First-principles data

formula & symmetry & case & functional & remark & result \\
\hline
rhombohedral Ag$_3$VSe$_3$S & R3m, rhombohedral & - & r2SCAN+rVV10 & - & in-plane (ab) hole effective mass 0.82 m_e; hole effective mass along [001] 0.84 m_e \\
orthorhombic Sc$_3$Mn$_2$Si$_3$ & Cmcm, orthorhombic & - & r2SCAN & - & product of resistivity and electron mean free path along the least favourable axis 41.4 ×10⁻¹⁶ Ω m² \\
monoclinic Rb$_2$Na$_3$ReO$_6$ & C2/m, monoclinic & Mo-on-Re substitution (Mo$_{\mathrm{Re}}$) & r2SCAN with HSE06 band edges & further charges may be stable & (1+/0) thermodynamic transition level above the valence band edge 1.45 eV; (1+/0) thermodynamic transition level below the conduction band edge 2.09 eV; (0/1−) thermodynamic transition level above the valence band edge 1.63 eV; (0/1−) thermodynamic transition level below the conduction band edge 1.91 eV \\
SrFe2(SeO3)4 & P2/m & - & r2SCAN+U & - & hull distance 5 meV/atom; density ρ 4.26 g/cc \\